Computed values

orthorhombic Pd2Al (space group Pnma), substitutional Si impurity at the Al site (SiAl), 1 out of 8 by DFT-PBEsol => DOS near EF (about ±0.4 eV) 0.350 states/eV per atom
rhombohedral Sc8CN3 (space group R-3m), substitutional Hf impurity at the Sc site (HfSc) (next to 3 N), 1 out of 16 by mBEEF => DOS near EF (about ±0.4 eV) 0.579 states/eV per atom
orthorhombic Ba2CuO3 (space group Immm), substitutional Ge impurity at the Cu site (GeCu), 1 out of 5 by DFT-r2SCAN => DOS near EF (about ±0.4 eV) 0.116 states/eV per atom
NbCo4Pt (space group F-43m), neutral Pt-on-Co antisite, 24-atom cell by DFT-PBEsol => DOS near EF (about ±0.4 eV) 1.370 states/eV per atom, DOS spin polarization near EF -52.05 %, net spin magnetization integrated over the cell 15.47 Bohr magnetons, highest spin magnetic moment among all atomic sites 1.136 Bohr magnetons
hexagonal Sc5Si3 (space group P63/mcm), substitutional Gd impurity at the Sc site (GdSc) (8-fold site), 1 out of 20 by DFT-PBEsol => DOS near EF (about ±0.4 eV) 0.699 states/eV per atom, DOS spin polarization near EF 0.45 %, net spin magnetization integrated over the cell 7.366 Bohr magnetons, highest spin magnetic moment among all atomic sites 6.994 Bohr magnetons
trigonal MnCo3Ga2 (space group P-3m1), at 6 GPa by DFT (LDA) => DOS near EF (about ±0.4 eV) 0.685 states/eV per atom, DOS spin polarization near EF 39.58 %, highest spin magnetic moment among all atomic sites 2.654 Bohr magnetons
orthorhombic YGe3 (space group Cmcm) by N12 => DOS near EF (about ±0.4 eV) 0.328 states/eV per atom
trigonal NbWS3Se (space group P3m1), neutral vacancy on the S sublattice (VS) (site 1 of 6), periodic cell with 48 atoms by GFN1-xTB (tight binding) (remark: doubtful: it relaxed to a cell whose proportions differ from the given one's by over 8%) => DOS near EF (about ±0.4 eV) 0.532 states/eV per atom
monoclinic HfFe6Zn6 (space group C2/m), neutral vacancy on the Zn sublattice (VZn) (site 3 of 3), periodic cell with 26 atoms by r2SCAN+rVV10 => DOS near EF (about ±0.4 eV) 0.611 states/eV per atom, DOS spin polarization near EF -34.05 %, net spin magnetization integrated over the cell 27.31 Bohr magnetons, highest spin magnetic moment among all atomic sites 2.739 Bohr magnetons
orthorhombic La5NiTe2 (space group Pbam) by HISS => DOS near EF (about ±0.4 eV) 0.897 states/eV per atom
trigonal Hf4Se7Te (space group P3m1), (0001) biaxial strain, ε = -3% by rVV10 => DOS near EF (about ±0.4 eV) 0.187 states/eV per atom, strain energy per atom 18.10 meV atom⁻¹, average in-plane stress (tensile positive) -3.767 GPa
RbPtO6I (space group P-31m) by DFT-PBEsol => DOS near EF (about ±0.4 eV) 0.491 states/eV per atom, energy difference ΔE with respect to the P312 ordered configuration 228.0 meV atom⁻¹